compound; space group; method; remark; result
NdPdAs; #194; hybrid DFT (HSE06); -; "a-axis electrical conductivity per relaxation time σ/τ of the undoped material at 300 K 90 ×10¹⁸ per Ω m s; a-axis electrical conductivity per relaxation time σ/τ of the undoped material at 600 K 95 ×10¹⁸ per Ω m s; a-axis electrical conductivity per relaxation time σ/τ of the undoped material at 900 K 100 ×10¹⁸ per Ω m s; intrinsic c-axis conductivity normalised by the relaxation time τ at 300 K 30 ×10¹⁸ per Ω m s; intrinsic c-axis conductivity normalised by the relaxation time τ at 600 K 35 ×10¹⁸ per Ω m s; intrinsic c-axis conductivity normalised by the relaxation time τ at 900 K 40 ×10¹⁸ per Ω m s"
β-Ta₂N(101̄0) on a HfO₂(010) (Pbca) substrate; -; r²SCAN+rVV10; this method failed a lab check: work of separation; ideal work of separation 3.34 J/m²